DFT results

| formula | space group | method | remark | result |
|---|---|---|---|---|
| MgLa2HfO6 | R-3, No. 148 | GGA-PBEsol | - | unit cell volume (hexagonal axes) 386.6 Å³; number of formula units Z 3 |
| Pt2Pd7 | P-62m | PET-OMAD-S (machine-learned potential) | - | unit cell volume (Z = 1) 133.2 Å³; volume per atom 14.79 Å³ |
| layered perovskite Sr2Nb2O7 | Cmc21, No. 36 | BLYP | - | unit cell volume 649.4 Å³; number of formula units Z 4 |
| Cu3Ag3Al2 | Pmm2, No. 25 | MACE-MPA-0 (machine-learned potential) | - | unit-cell volume (8 atoms) 119.4 Å³ |
| Zr2N2ICl | Pmm2, No. 25 | r2SCAN+rVV10 | - | unit cell volume 131.9 Å³; number of atoms in the cell 6 |
| Sr2Ir | Fm-3m, No. 225 | GGA-PBEsol | - | volume of the conventional unit cell 361.8 Å³; number of atoms in the cell 12 |
| B3AlSb4 | Amm2, No. 38 | GGA-PBEsol | - | unit-cell volume 331.3 Å³; number of atoms in the cell 16 |
| Ca4ZnSe5 | I-4m2, No. 119 | WC | - | unit cell volume (Z = 2) 627.4 Å³ |
| wurtzite AlSb | P63mc | WC | - | unit cell volume 118.6 Å³; number of formula units Z 2 |
| Na2PbSnCl6 | R3 | B3LYP+SOC | - | volume of the conventional unit cell (hexagonal axes) 945.7 Å³; number of formula units Z 3 |
| Sb2S3 | C2/m | LDA | doubtful: it relaxed to a cell whose proportions differ from the given one's by over 8% | cell volume V (Z = 4) 457.3 Å³ |
| Sn4GeSiC2 | Pm, No. 6 | GGA-PBEsol | - | cell volume 176.8 Å³; number of atoms in the cell 8; volume per atom 22.10 Å³ |
| Ga2Al | P4/mmm, No. 123 | GAM | doubtful: it relaxed to a cell whose proportions differ from the given one's by over 8% | cell volume 55.03 Å³; number of formula units Z 1 |
| Cr23C6 | Fm-3m, No. 225 | r2SCAN+D3 | - | unit cell volume (Z = 4) 1184 Å³ |
| Na2LiMg2In3 | P-4m2, No. 115 | r²SCAN | - | unit-cell volume 181.7 Å³; number of atoms in the cell 8; volume per atom 22.71 Å³ |
| Y5AuSe4 | I4/m, No. 87 | GGA-PBEsol | - | cell volume V 469.9 Å³; number of formula units Z 2 |
| IrAsTe | P213, No. 198 | r²SCAN | - | unit cell volume 238.6 Å³; number of formula units Z 4; volume per atom 19.88 Å³ |
| TiNbVBi | I4/mmm, No. 139 | HSE | - | unit cell volume 286.0 Å³; number of formula units Z 4 |
| K2AgBi | Cmcm, No. 63 | MACE-MPA-0 (machine-learned potential) | - | cell volume (Z = 4) 586.3 Å³ |
| Ga6PAs2Sb3 | Pm, No. 6 | GGA-PBE | - | unit-cell volume 314.7 Å³; number of formula units Z 1 |
| Cu3Bi3Sn2 | P4mm, No. 99 | r²SCAN | - | cell volume V 181.7 Å³; number of atoms in the cell 8 |
| L12 CoPd3 | - | r²SCAN | - | volume of the conventional unit cell (4 atoms) 56.96 Å³ |
| Cd2Hg2ZnS5 | Cm, No. 8 | PET-MAD-S 1.6 (machine-learned potential) | - | cell volume V 487.4 Å³; number of formula units Z 2; volume per atom 24.37 Å³ |
| YAlB2N4 | R3m, No. 160 | GGA-PBEsol | - | unit-cell volume (hexagonal axes, Z = 3) 227.7 Å³; volume per atom 9.487 Å³ |